P-3m1 Sb2Te(0001) on Pm-3m LaB6(111) by r2SCAN+rVV10 => work of separation 0.58 J m-2, shortest nearest-neighbor distance across the interface 2.37 angstrom, contact potential difference 0.74 eV
Cu2ZrAs2 (P-3m1) by MACE-MPA-0 (machine-learned potential) => bulk elastic modulus 100 GPa
Cu3VO4 (I-42m) by GW (G0W0@r2SCAN) => quasiparticle residue at the top of the valence band 0.60, Z_CBM 0.76
SnSi3O8 (Cmmm) by GGA-PBEsol => calculated smallest direct gap 3.325 eV
Ba3Sn5 (Cmcm), (001) surface, ending in 2 Ba over Sn by r²SCAN => WF 2.2 eV
Pd7Zn3 (P4/mmm) by DFT-LDA => average volume per atom 14 Å³/atom
Ti3Ni4Ga2 (P-3m1) by r²SCAN => calculated band-gap energy 0.0 eV
amorphous Si67La25Ti8 oxide by r²SCAN (remark: a learned potential made the glass) => energy of formation per atom -3.146 eV atom⁻¹
ScCoNiSi2 (I-4m2) by r²SCAN => Si 3p PDOS per atom integrated over occupied states 3.2, occupied Si 3p band centre relative to E_F -3.92 eV
La3Rh4Ga4 (I-43m) by r²SCAN => electronic DOS at the Fermi energy 0.65 per eV per atom
YCrF6 (R-3) by PBEsol+DMFT => largest long-lived d-shell local moment in the paramagnetic state 2.933 Bohr magnetons, largest instantaneous d-shell moment m_inst 3.015 Bohr magnetons
Sr3B2N4 (Pm-3m) by r²SCAN => bulk elastic modulus 77 GPa
La3Zn8Al3 (Immm) by r²SCAN (remark: metallic, and in good metals electrons carry most of the heat) => ratio of bulk modulus to shear modulus 1.83, longitudinal speed of sound 4.53 km s⁻¹, shear sound velocity 2.55 km s⁻¹, average sound velocity 2.83 km s⁻¹, characteristic Debye temperature Θ 312 K, κ_ph,min 0.73 W m⁻¹ K⁻¹
TiFeIrAl (F-43m), titanium vacancy, under the most favorable growth conditions for the defect by r2SCAN with HSE06 band edges => charge-state -2 formation energy (E_F at the VB maximum) 4.45 eV, charge-state -3 formation energy (E_F at the VB maximum) 5.63 eV, charge-state -4 formation energy (E_F at the VB maximum) 6.65 eV
TiPd3Cu2 (P-3m1) by r²SCAN => magnetic moment 0.0 μ_B/atom
Cu2ZnSiS4 (Pmn21) by r²SCAN => energy separation between the two highest valence bands 0.11 eV
CaPt5 (P6/mmm), neutral calcium vacancy by r²SCAN => E_vac (least electronegative species) 5.15 eV, vacancy-induced change in total magnetic moment 0.00 Bohr magnetons
LiSmGe(10-10) surface (P-62m), terminated by Li over Ge by r²SCAN => WF 3.1 eV
defect stannite ZnGa2S4 by r²SCAN => principal EFG component V_zz at the Zn site -1.52 ×10²¹ V/m², quadrupole asymmetry parameter for zinc 0.00, modulus of the zinc nuclear quadrupole coupling e²Qq/h 4.50 MHz, highest nuclear quadrupole resonance frequency of zinc 1.35 MHz, principal EFG component V_zz at the Ga site 0.47 ×10²¹ V/m², quadrupole asymmetry parameter for gallium 0.00
AgCrTiS4 (I212121) by r²SCAN => bulk elastic modulus 85 GPa
TiPoO4 (P2/c) by r2SCANh => average volume per atom 12 Å³/atom
MnPd3Ni12 (P4/mmm) by GGA-PBEsol => stiffness matrix element C13 167.7 GPa, stiffness matrix element C33 281.1 GPa, stiffness matrix element C44 130.6 GPa, maximum spin magnetic moment on a single atom 3.136 Bohr magnetons, Poisson's ratio (Hill) 0.304, longitudinal wave velocity of the polycrystalline aggregate 5.826 km s⁻¹
K2LiAsF6 (Fm-3m) by r²SCAN => electron DOS effective mass 8.8 m_e, effective conduction band density of states (300 K) 6.6e+20 per cm³, ΔE to next CB 0.00 eV, effective hole mass 2.9 m_e, hole density-of-states effective mass 8.9 m_e, effective density of states in the valence band at room temperature 6.7e+20 per cm³
Cd4TeSe3 (P-43m) by GGA-PBEsol => bulk elastic modulus 49 GPa
C15 ZrCo2(110) surface (Fd-3m), terminated by ZrCo over Co and, on the other side, terminated by Co over ZrCo by r²SCAN => γ_avg 2.43 J m-2, mean surface stress (f_xx + f_yy)/2 (tension positive) 1.6 N/m
HoPt4In (F-43m) by r²SCAN => bulk elastic modulus 182 GPa
Ca3Ir4Sn13 (Pm-3n) by r²SCAN => calcium 3d density of states at the Fermi energy per eV per calcium atom 0.28, iridium 5d density of states at the Fermi energy per eV per iridium atom 0.33, tin 5s density of states at the Fermi energy per eV per tin atom 0.076, tin 5p density of states at the Fermi energy per eV per tin atom 0.46
Zn2MnAl3S8 (R-3m) by r²SCAN => magnetic moment 0.3 μ_B/atom
AlMoO4 (Cmmm) by r²SCAN => MFA critical temperature T_c 419 K, Curie-Weiss temperature θ_CW -331 K
VSiC2 (Pmn21) by GGA-PBEsol => bulk elastic modulus 211 GPa
β-cristobalite SiO2 (I-42d) by HSE06+BSE => E_b (lowest direct exciton) 1.345 eV, index of refraction n at a wavelength of 589 nm accounting for electron-hole attraction 1.545 [measured: SiO2 (amorphous): refractive index = 1.46 (glass); SiO2 (α-quartz, P3121): exciton binding energy = 0.6 eV (single crystal, approximate, absorption edge minus first exciton peak)]
La2Ir4GaP3 (P-4m2) by r²SCAN (remark: metallic, and in good metals electrons carry most of the heat) => ratio of bulk modulus to shear modulus 2.68, longitudinal speed of sound 4.83 km s⁻¹, shear sound velocity 2.41 km s⁻¹, average sound velocity 2.70 km s⁻¹, characteristic Debye temperature Θ 311 K, κ_ph,min 0.80 W m⁻¹ K⁻¹